Sm2Ti2O5S2 (I4/mmm), on the r2SCAN structure | r²SCAN+U, with Sm³⁺ and U = 5 eV | calculated band-gap energy 0.99 eV; vs experiment: band gap 2.1 eV
TlAgSeCl6 (#149) | HSE06 | calculated band-gap energy 2.66 eV